Calculated properties

We ran r²SCAN+rVV10, at 300 K with vibrations on indium aluminum nitride (InAlN2) (space group No. 33) and found that its mean atomic volume at T = 300 K (r²SCAN, lattice vibrations included) is 12.75 Å3/atom.